(100)-oriented Cu₂SiTe₃ surface (space group Cc, no. 9); DFT (r2SCAN) (remark: may be polar); surface energy 0.4 J/m2
zirconium cobalt tin telluride (Zr₂Co₂SnTe) (space group R3m, no. 160), (112̄0) surface plane, ISPIN = 1; r2SCAN+rVV10; surface energy 2.0 J/m2
W5RuPt4 (space group P4/mmm), (110) surface, 7.7 Å film; PET-OMAD-S (machine-learned potential); surface energy 3.0 J/m2
barium nickel nitride (Ba₈Ni₆N₇) (space group C2/c, no. 15), (111̄) surface plane, terminated by half a plane of Ba over BaNi and N; DFT (r2SCAN); surface energy 0.7 J/m2
Ca2AlSbO6 (space group P21/c), (001) surface; DFT (r2SCAN); surface energy 1.5 J/m2
SrMg₄Ag₂ intermetallic (space group P4₂/mnm, no. 136), (001) surface plane, 9.1-Å-thick slab; vdW-DF-C09 (remark: doubtful: it includes the strain energy of another functional's geometry); surface energy 1.0 J/m2
Rh₃ZnIn₃ intermetallic (space group R3̄m, no. 166), (011̄2) surface plane, terminated by half a plane of Rh₂In₂ over RhZnIn; DFT (r2SCAN); surface energy 1.3 J/m2
(213̄1)-oriented NH₄Ga₃F₉ surface (space group P6₃mc, no. 186); DFT-PBEsol; surface energy 0.0 J/m2
bismuth gallium aluminum oxide (BiGaAl₂O₆) (space group C2/c, no. 15), (001) surface plane, terminated by O over O and Al; DFT (r2SCAN); surface energy 1.0 J/m2
strontium bismuth oxide (Sr₄Bi₂O) (space group I4mm, no. 107), (100) surface plane, 5.0-Å-thick slab; DFT (LDA) (remark: doubtful: it includes the strain energy of another functional's geometry); surface energy 0.7 J/m2
(112)-oriented triclinic perovskite BiNiO₃ surface, terminated by O over O and 2 O; r2SCAN+U; surface energy 0.9 J/m2
(0001)-oriented Hf surface (space group P6/mmm, no. 191), terminated by half a plane of Hf over 2 Hf; DFT (r2SCAN); surface energy 2.2 J/m2
Au₈Ag₃ intermetallic (space group C2/m, no. 12), (100) surface plane, 4.4-Å-thick slab; DFT-PBEsol; surface energy 1.3 J/m2
(112̄0)-oriented In₃Al₂P₄Sb surface (space group R3m, no. 160), 6.2-Å-thick slab; DFT (r2SCAN); surface energy 0.8 J/m2
thallium erbium sulfide (TlErS₂) (space group R3̄m, no. 166), (0001) surface plane, terminated by half a plane of Tl over S; r2SCAN+rVV10; surface energy 0.3 J/m2
MnFe₂Ga₃ intermetallic (space group Cmmm, no. 65), (131) surface plane; DFT (r2SCAN); surface energy 1.2 J/m2
La2Mo2O9 (space group P1), (100) surface; DFT (r2SCAN); surface energy 0.6 J/m2
titanium boride (Ti₃B₄) (space group Immm, no. 71), (100) surface plane, 6.0-Å-thick slab; DFT (r2SCAN); surface energy 3.6 J/m2
(001)-oriented α-AgF₂ surface, terminated by F over Ag; DFT (r2SCAN); surface energy 0.2 J/m2
Sb2AsS2 (space group C2/m), (100) surface, ending in Sb over S and AsS; r2SCAN+rVV10; surface energy 0.5 J/m2
hafnium gallium phosphide (Hf₆GaP₂) (space group P6̄2m, no. 189), (101̄0) surface plane, 6.2-Å-thick slab; SOGGA (remark: doubtful: it includes the strain energy of another functional's geometry); surface energy 2.2 J/m2
(102̄)-oriented K₂Mn₄FeAlO₁₂ surface (space group C2/m, no. 12); r2SCAN+U; surface energy 0.9 J/m2
barium zirconium titanium oxide (Ba₄Zr₃TiO₁₂) (space group I4mm, no. 107), (211) surface plane; DFT (r2SCAN); surface energy 1.3 J/m2
NH4CaCl3 (space group Pmc21), (011) surface; DFT (r2SCAN); surface energy 0.3 J/m2